Computed values

formula & symmetry & method & remark & result \\
\hline
SnCuYS3 & Ama2 & PET-OMat-S (machine-learned potential) & - & unit cell volume (24 atoms) 530.3 Å³ \\
NaAg & Fd$\bar{3}$m & r²SCAN+rVV10 & - & unit cell volume (16 atoms) 324.6 Å³; volume per atom 20.29 Å³ \\
Na3HoCl6 & P21/c & PBEsol & - & unit cell volume (Z = 2) 492.4 Å³ \\
NaMn2HS2 & I4mm & r²SCAN & - & unit cell volume 219.0 Å³; number of atoms in the cell 12 \\
CuAuAgIn & F$\bar{4}$3m & r²SCAN & - & unit cell volume 271.2 Å³; number of atoms in the cell 16 \\
wurtzite HgS & P6$_{3}$mc & Stillinger-Weber (force field) & - & unit cell volume (Z = 2) 100.5 Å³ \\
TiNb$_{2}$S$_{9}$ & P2$_{1}$/m & r²SCAN+rVV10 & - & unit cell volume (Z = 2) 454.6 Å³ \\
NbTe$_{2}$ & Cmc2$_{1}$ & optB86b-vdW & - & unit cell volume (Z = 12) 954.7 Å³ \\
Fe2PtNi3 & R-3m & MACE-MPA-0 (machine-learned potential) & - & unit cell volume (hexagonal axes) 436.9 Å³; number of atoms in the cell 36; volume per atom 12.14 Å³ \\
LiBaSbICl5 & P1 & r²SCAN & - & unit cell volume 278.2 Å³; number of formula units Z 1; volume per atom 30.91 Å³ \\
KAgAsCl$_{6}$ & C2 & r²SCAN+SOC & - & unit cell volume (Z = 2) 526.9 Å³ \\
HfPt$_{3}$In$_{5}$ & P3m1 & r²SCAN & - & unit cell volume (Z = 1) 195.8 Å³ \\
GaP & P4$_{2}$/mnm & GFN1-xTB (tight binding) & - & unit cell volume (8 atoms) 189.5 Å³ \\
Ca$_{2}$SnZrO$_{6}$ & Fm$\bar{3}$m & PBE & - & unit cell volume 550.8 Å³; number of formula units Z 4; volume per atom 13.77 Å³ \\
YHf2NbO8 & I-4 & r²SCAN & - & unit cell volume 278.6 Å³; number of formula units Z 2 \\
Ta$_{2}$O$_{3}$I$_{4}$ & I4$_{1}$ & r²SCAN & - & unit cell volume 1122 Å³; number of formula units Z 4 \\
InGaPAs & I212121 & SevenNet-0 (machine-learned potential) & - & unit cell volume 396.2 Å³; number of atoms in the cell 16 \\
BaMg$_{2}$Cu$_{2}$ & I4/mmm & MS1 & - & unit cell volume 235.8 Å³; number of atoms in the cell 10 \\
FeRu(PO4)2 & C2/m & r²SCAN+U & - & unit cell volume (Z = 2) 271.7 Å³ \\
Si$_{3}$Al$_{5}$ & Cmmm & r²SCAN & - & unit cell volume (Z = 2) 241.0 Å³ \\
SnSi$_{6}$CGe$_{6}$ & Cm & r²SCAN & - & unit cell volume 565.0 Å³; number of atoms in the cell 28 \\
Gd$_{6}$Rh$_{7}$Ga$_{8}$Sn$_{8}$ & Fm$\bar{3}$m & PBE+U & - & unit cell volume 2323 Å³; number of formula units Z 4 \\
LiInP$_{2}$Se$_{6}$ & C2 & HSE06+D3 & - & unit cell volume 455.0 Å³; number of formula units Z 2 \\
ReW2NbS8 & Pmm2 & GFN1-xTB (tight binding) & doubtful: it relaxed to a cell whose proportions differ from the given one's by over 8% & unit cell volume 197.7 Å³; number of formula units Z 1 \\